Computed values

Crystal	Space group	Method	Electrical resistivity of a square nanowire 8 nm wide at 300 K [μΩ-cm]
SrNiAl4	Pmma	PBEsol	40.7